Computed values

SrBi4ZnO12 (P21/m) was studied in r²SCAN+rVV10, where its cell volume (36 atoms) equals 536.0 Å³.
Ca3Co2O6 (R-3c) was studied in PBE+U, where its cell volume (hexagonal axes, Z = 6) equals 752.4 Å³ and its volume per atom equals 11.40 Å³.
AgB4O6F (C2) was studied in r²SCAN, where its cell volume (48 atoms) equals 553.9 Å³.
Zr2ScFe2Cu (I4mm) was studied in PET-OMAD-S (machine-learned potential), where its cell volume equals 374.4 Å³ and its number of atoms in the cell equals 24.
Within r²SCAN, CsCdBr3 (P63/mmc) is found to have a cell volume of 352.2 Å³ and a number of atoms in the cell of 10.
Within PET-OMAD-S+D3(BJ) (machine-learned potential), Zn3SeTe2 (P3m1, No. 156) is found to have a cell volume (Z = 2) of 302.4 Å³ and a volume per atom of 25.20 Å³.
Within r²SCAN, V3MoC4 (I4/mmm, No. 139) is found to have a cell volume of 148.8 Å³, a number of formula units Z of 2 and a volume per atom of 9.302 Å³.
Sr4TaNbN2O6 (Amm2, No. 38) was studied in PBEsol, where its cell volume (28 atoms) equals 409.2 Å³ and its volume per atom equals 14.62 Å³.